Compound & Space group & Method & Result & experiment \\
\hline
Cu2B2SeS3 & C2 & PBEsol, quasi-harmonic to first order, at constant pressure & heat capacity at constant pressure at 300 K by PBEsol 160.8 J/(mol K) & - \\
fcc aluminium (Al) & - & PBEsol & mean linear thermal expansion coefficient at 300 K 19.82 10⁻⁶/K; mean Grüneisen parameter at 300 K 2.055; heat capacity at constant pressure at 300 K 23.91 J/(mol K); entropy at 298.15 K 27.00 J/(mol K) & linear thermal expansion coefficient = 23.9 10⁻⁶/K (fcc, 293 K), Grüneisen parameter = 2.17 (293 K, from expansion), heat capacity = 24.2 J/(mol K) (293 K), standard entropy = 28.3 J/(mol K) (fcc, 298 K) \\
rock-salt RbCl & Fm-3m & PBEsol & mean linear thermal expansion coefficient at 300 K 38.15 10⁻⁶/K; mean Grüneisen parameter at 300 K 1.630; heat capacity at constant pressure at 300 K 51.74 J/(mol K); entropy at 298.15 K 95.40 J/(mol K) & linear thermal expansion coefficient = 36 10⁻⁶/K (293 K), Grüneisen parameter = 0 (rocksalt, low-temperature limit), heat capacity = 51.6 J/(mol K) (rock salt, 298 K), standard entropy = 96 J/(mol K) (cubic, 298 K) \\
rock-salt strontium sulphide (SrS) & Fm-3m & LDA & mean linear thermal expansion coefficient at 300 K 12.26 10⁻⁶/K; mean Grüneisen parameter at 300 K 1.417; heat capacity at constant pressure at 300 K 47.82 J/(mol K); entropy at 298.15 K 66.26 J/(mol K) & linear thermal expansion coefficient = 14 10⁻⁶/K (rock salt, 298 K), heat capacity = 48.7 J/(mol K) (298 K), standard entropy = 17 cal/(mol K) \\
orthorhombic Sc3B2N3 & Cmmm & PBEsol, quasi-harmonic to first order, at constant pressure, with the electrons' part, if any & heat capacity at constant pressure at 300 K by PBEsol 139.2 J/(mol K) & - \\
cubic Li8Se3S & Pm-3m & PET-OMAD-S (machine-learned potential) & mean linear thermal expansion coefficient at 300 K 28.89 10⁻⁶/K; mean Grüneisen parameter at 300 K 1.398; heat capacity at constant pressure at 300 K 268.8 J/(mol K); entropy at 298.15 K 290.9 J/(mol K) & - \\
monoclinic K2Sr2ThO5 & C2/m & r2SCAN, quasi-harmonic to first order, at constant pressure, with the electrons' part, if any & heat capacity at constant pressure at 300 K by r2SCAN 227 J/(mol K) & - \\
tetragonal Zr3Pb & I4/mmm & r2SCAN, harmonic, at constant volume & harmonic heat capacity at 298 K by r2SCAN 96.4 J/(mol K) & - \\